Simulation summary

r2SCAN with HSE06 band edges predicts that a P-on-N substitution (P_N) in aluminum nitride (P42/mnm) (optimal growth conditions for forming the defect) (remark: further charges may be stable) has a defect formation enthalpy with the Fermi energy at midgap of 2.85 eV.

BEEF-vdW predicts that Mg2CrTaN4 (P2/m) (remark: doubtful: it includes the strain energy of another functional's geometry) has a formation energy of -0.92 eV atom⁻¹.

HSE06 + spin-orbit coupling gives p-type conduction in Mg2ZnTe3 (Cc) a S at carrier concentration 1e+18 cm⁻³ and T = 900 K of 662 μV K⁻¹, a S at carrier concentration 1e+19 cm⁻³ and T = 900 K of 464 μV K⁻¹, a S at carrier concentration 1e+20 cm⁻³ and T = 900 K of 269 μV K⁻¹ and a S at carrier concentration 1e+21 cm⁻³ and T = 900 K of 101 μV K⁻¹.

DFT (r2SCAN) predicts that YHSe (P-6m2) has a principal component of the electric field gradient at the yttrium site of 3.16 ×10²¹ V/m², an Y quadrupolar asymmetry parameter η_Q of 0.00, a principal component of the electric field gradient at the hydrogen site of -0.48 ×10²¹ V/m², a H quadrupolar asymmetry parameter η_Q of 0.00, a magnitude of e²qQ/h at the H site of 0.033 MHz and a highest H NQR frequency of 0.025 MHz.